Q: What does r²SCAN give for Ir4 Mo5 Ni1 (P4/mmm)?
A: The CIE 1976 lightness is 83, the CIE a* is 1, the CIE 1976 b* coordinate is -1 and the C* (CIELAB color) is 2.

Q: What does r²SCAN give for Ag1 Hf1 In1 (Cmcm)?
A: The wavelength of the dip in reflectivity is 720 nm and the dip reflectivity R_dip is 52 %.

Q: What does r²SCAN give for VCrC (P21/c)?
A: The shear modulus G is 142 GPa, the elastic modulus is 344 GPa, the Poisson's ratio is 0.21, the density ρ is 6.09 g/cm3, the bulk modulus under hydrostatic loading is 198 GPa and the universal elastic anisotropy (AU) is 0.06.

Q: What does r²SCAN give for EuCdPb (P63mc)?
A: The shear modulus G is 27.8 GPa, the elastic modulus is 68.1 GPa, the Poisson's ratio is 0.23, the density ρ is 8.99 g/cm3, the bulk modulus under hydrostatic loading is 40.1 GPa and the universal elastic anisotropy (AU) is 0.31.

Task: estimate the r²SCAN result for the point defect N_O (site 1 of 3) in Cd2 Mn3 O8 (C2/m) (1-in-16 replacement) (remark: not the ground state; doubtful).
Answer: lattice parameter a 10.74 Å, unit cell dimension b 5.811 Å, lattice parameter c 4.948 Å, mean dopant-site bond length (CN = 3) 1.896 Å and relative change in volume per atom 0.261 %

Q: What does DFT-LDA give for O4 Sc1 Ta1 (I-4m2)?
A: The incompressibility is 186 GPa.

Q: What does HSE give for Ar diffusing interstitially in Ga1 P1 (neutral)?
A: The three-dimensional migration energy is 0.90 eV.

Task: estimate the r²SCAN result for NaYb(BH4)4 (C2/c).
Answer: average Bader volume of Na 10.3 Å^3, average Bader volume of Yb 13.3 Å^3, average Bader volume of B 3.9 Å^3 and average Bader volume of H 10.8 Å^3

Q: What does HSE give for Cl8 Fe2 Tl1 (C2/m)?
A: The theoretical Eg is 1.1 eV.

Task: estimate the r²SCAN result for Cu2 Ga1 Si1 Y1 (I4mm).
Answer: ωp 6.10 eV, Fermi-surface rms average of vF 8.79 ×10⁵ m/s, ρ0 × λ 12.1 ×10⁻¹⁶ Ω m², smallest intraband plasma frequency 5.48 eV, ħω_p (max) 7.17 eV and best-axis ρλ 9.04 ×10⁻¹⁶ Ω m²

Q: What does r²SCAN give for Mo2 W3 (Fmmm) (-1.5% [001] uniaxial strain)?
A: The electronic DOS in a window of about ±0.2 eV centered on the Fermi energy is 0.459 states/eV per atom and the tension-positive uniaxial stress is -5.684 GPa.

Q: What does r2SCAN+rVV10 with HSE06 band edges give for an In4Sn3O12(01-1)/Hf2N2S(0001) stack?
A: The VBO (film relative to the substrate) is -2.11 eV and the CBO (film relative to the substrate) is -1.08 eV.

Task: estimate the DFT-LDA result for Nb1 O5 Ta1 (Pm) (+1.6% equibiaxial strain in (001)).
Answer: theoretical minimum direct band gap 1.996 eV

Q: What does r²SCAN give for Fe5 Ni1 Rh6 (Cmmm)?
A: The magnetic moment at the Ni site is 1.02 μB.

Task: estimate the r2SCAN+U shifted to the HSE06 gap result for Co3Mn5O16 (Cm).
Answer: theoretical absorption onset relative to the band gap 0.31 eV, direct optical absorption onset E_onset at 10 μm⁻¹ 3.06 eV, linear absorption coefficient (direct transitions, 589 nm) 0.00 per μm and limiting efficiency of a 0.5-micrometre-thick solar cell based on the direct absorption spectrum 8.6 %

Task: estimate the r²SCAN result for Ta-Ti-Ni amorphous alloy (31 at.% Ti and 21 at.% Ni, balance Ta) (remark: a learned potential made the glass; not converged).
Answer: Seebeck coefficient at 300 K 3.8 μV K⁻¹

Task: estimate the rVV10 result for a 2D form of Ag1 S2 (Fmmm) (2L).
Answer: cleaving energy 0.4 J/m²

Q: What does r²SCAN give for Ag2 Pd3 Sr1 (P6/mmm)?
A: The plasma energy ħω_p is 4.4 eV, the vF,rms is 0.65 ×10⁶ m/s, the Allen–Dynes logarithmically averaged phonon energy is 8.0 meV, the coupling-weighted RMS phonon energy is 10 meV, the electron-phonon coupling constant λ times mean square phonon energy is 24 meV² and the phonon energy at 50% of the integrated e-ph coupling strength λ is 7.1 meV.

Q: What does r2SCAN+rVV10 give for As1 Cs1 H1 Tl1 (P3m1)?
A: The Cs-site Vzz is -1.36 ×10²¹ V/m², the η of the EFG at Cs is 0.00, the Cs quadrupolar coupling magnitude is 0.113 MHz, the max. NQR freq. (Cs) is 0.024 MHz, the Tl-site Vzz is -10.4 ×10²¹ V/m² and the η of the EFG at Tl is 0.00.

Q: What does r²SCAN give for Cu4 La3 Pt2 (C2/m)?
A: The imaginary part of the dielectric constant due to interband transitions at 0.5 eV is 53, the imaginary part of the dielectric constant due to interband transitions at 0.75 eV is 42, the imaginary part of the dielectric constant due to interband transitions at 1 eV is 36, the imaginary part of the dielectric constant due to interband transitions at 1.25 eV is 27, the imaginary part of the dielectric constant due to interband transitions at 1.5 eV is 18 and the imaginary part of the dielectric constant due to interband transitions at 2 eV is 9.8.

Q: What does r2SCAN+rVV10 give for LiNO3·3H2O (Cmcm)?
A: The Li-site Vzz is 0.156 ×10²¹ V/m², the η of the EFG at Li is 0.17, the Li quadrupolar coupling magnitude is 0.151 MHz, the max. NQR freq. (Li) is 0.076 MHz, the N-site Vzz is -0.33 ×10²¹ V/m² and the η of the EFG at N is 0.73.

Task: estimate the r²SCAN result for Cu3 Si1 Ti2 (P6_3/mmc).
Answer: Ti-site Vzz -1.05 ×10²¹ V/m², η of the EFG at Ti 0.00, Ti quadrupolar coupling magnitude 6.29 MHz, max. NQR freq. (Ti) 1.35 MHz, Cu-site Vzz 1.85 ×10²¹ V/m² and η of the EFG at Cu 0.16

Q: What does r²SCAN give for Ag2 Fe1 Ge1 Se4 (Pmn2_1)?
A: The elastic constant C11 is 77.5 GPa, the elastic constant C12 is 38.6 GPa, the elastic constant C13 is 32.6 GPa, the elastic constant C22 is 76.1 GPa, the elastic constant C23 is 44.5 GPa and the elastic constant C33 is 94.0 GPa.

Q: What does HSE06 + SOC give for electrons as charge carriers in Be5 Se2 Te3 (I-4m2)?
A: The S at carrier concentration 1e+18 cm⁻³ and T = 600 K is -540 μV K⁻¹, the S at carrier concentration 1e+19 cm⁻³ and T = 600 K is -344 μV K⁻¹, the S at carrier concentration 1e+20 cm⁻³ and T = 600 K is -168 μV K⁻¹ and the S at carrier concentration 1e+21 cm⁻³ and T = 600 K is -57 μV K⁻¹.

Q: What does GGA-PBEsol give for Al5N3O3 (Pmm2)?
A: The minimum optical phonon frequency ω_min at the Γ point (imaginary modes negative) is 110.0 cm-1.

Q: What does SevenNet-l3i5 (machine-learned potential) give for YPdSb2 (P4/nmm)?
A: The Hill-averaged shear modulus GH is 22.18 GPa, the polycrystalline Young's modulus (Hill) is 60.34 GPa, the single-crystal elastic constant C11 is 109.0 GPa, the single-crystal elastic constant C12 is 48.93 GPa, the single-crystal elastic constant C13 is 58.64 GPa and the single-crystal elastic constant C33 is 96.37 GPa.

Task: estimate the r2SCAN + SOC result for F5 Fr4 K1 (I4/m).
Answer: VB spin splitting 0.00 meV, k-linear spin-splitting coefficient of the valence band 0.00 eV Å, spin-splitting energy ΔE (CB) 0.00 meV and conduction-band spin-splitting coefficient α 0.00 eV Å

Q: What does r2SCAN+rVV10 with HSE06 band edges give for the point defect Au_Sr in Au2 S2 Sr1 (I4_1/amd) (optimal growth conditions for forming the defect)?
A: The ΔEf(q = +1) with the Fermi energy at the VBM is 0.86 eV, the ΔEf(q = 0) with the Fermi energy at the VBM is 1.81 eV, the ΔEf(q = -1) with the Fermi energy at the VBM is 2.05 eV, the ΔEf(q = -2) with the Fermi energy at the VBM is 4.43 eV and the ΔEf(q = -3) with the Fermi energy at the VBM is 7.09 eV.

Task: estimate the r²SCAN result for Au2 La1 Sr1 (Amm2).
Answer: absorption cross section per unit volume of a small sphere in water from 400 to 700 nm 36 μm²/μm³ and absorption cross section per unit volume of a small sphere in water from 700 to 1350 nm 6.4 μm²/μm³

Q: What does r²SCAN give for Ge1 O8 Si1 Zr2 (I-4m2) (+2% (110) biaxial strain, out-of-plane dimension fixed)?
A: The strain-induced change in total energy is 14.11 meV per atom and the mean biaxial stress (tension positive) is 9.529 GPa.

Task: estimate the r²SCAN result for In3 Sr5 (I4/mcm).
Answer: maximum on-site magnetic moment 0.15 μB, volume magnetization μ0M 0.01 T, absolute spin polarisation at the Fermi level 23 % and energy advantage of parallel spin alignment over the best alternative arrangement 14 meV per magnetic atom

Task: estimate the r2SCAN with HSE06 band edges result for Cl on O's site in PbSb2O6-type CaSb2O6 (P-31m) (in the growth that favours it most) (remark: further charges may be stable).
Answer: ΔEf(q = +1) with the Fermi energy at the VBM -1.23 eV and ΔEf(q = -1) with the Fermi energy at the VBM 7.81 eV